When hexagonal La (P6/mmm, no. 191) is calculated with PBE, the D_calc is 6.23 g/cc, the E_compound − E_competing phases is 31 meV atom⁻¹, the cohesive energy is 4.20 eV per atom and the D(E_F) is 1.53 per eV per atom. When La (P63/mmc) is measured, the density is 6.174 g/cm³ (298 K) and the cohesive energy is 102 kcal/mol (300 K).
When cubic CaAuSb (F-43m, no. 216) is calculated with PBEsol, the D_calc is 7.906 g/cc, the average nearest-neighbour interatomic distance is 2.903 angstrom, the cell parameter a is 6.705 angstrom and the average Sb-site bond length (4 nearest neighbors) is 2.903 angstrom.
We ran r2SCAN on cubic NaCaNiH6 (F-43m, no. 216) and found that its D_calc is 2.54 g/cc, its cohesive energy is 2.80 eV per atom and its D(E_F) is 0.16 per eV per atom.
We ran r2SCAN on cubic NaOsO3 (Fd-3m, no. 227) and found that its D_calc is 6.63 g/cc, its E_compound − E_competing phases is 65 meV atom⁻¹ and its cohesive energy is 4.92 eV per atom.